DFT results

* Al2B4SbPAs4 (space group Cm): HSE12s volume of the unit cell 400.5 Å³, number of formula units Z 2, volume per atom 16.69 Å³
* CsCl-type cobalt monoaluminide: LDA volume of the unit cell (2 atoms) 21.67 Å³
* ordered In0.125Ga0.875N (space group Cm, no. 8): r2SCAN volume of the unit cell 379.5 Å³, number of atoms in the cell 32
* Mo2SSe3 (space group P3m1): GFN1-xTB (tight binding) (remark: doubtful: it relaxed to a cell whose proportions differ from the given one's by over 8%) volume of the unit cell 117.6 Å³, number of formula units Z 1